First-principles data

We ran r²SCAN+rVV10 on Cs<sub>4</sub>Ag<sub>6</sub>S<sub>5</sub> [P31m, trigonal] and found that its mean Bader charge (Cs) is 0.80 e, its mean Bader charge (Ag) is 0.19 e and its mean Bader charge (S) is -0.87 e.